Formula  Symmetry  Functional  Result
In0.125Al0.4375Ga0.4375N/AlGaN (12.5% Al) heterojunction, (0001) orientation, at the in-plane lattice constant of GaN  -  HSE06 with spin–orbit coupling  conduction-band offset (second layer minus the first layer) 0.0195 eV; calculated Eg(first layer) 3.55 eV; calculated Eg(second layer) 3.47 eV
orthorhombic La3Bi2Sb  Immm, orthorhombic  r²SCAN+rVV10  ε″ (interband, 3 eV) 11; ε″ (interband, 5 eV) 10